When orthorhombic barium indium oxide is calculated with r²SCAN + SOC, the Seebeck coefficient at zero doping and 900 K with 1/τ(E) ∝ DOS(E) is -746 uV/K.

We ran HSE06 + SOC on cubic strontium polonide (space group Fm-3m, No. 225) and found that its Seebeck coefficient at zero doping and 900 K with 1/τ(E) ∝ DOS(E) is 177 uV/K.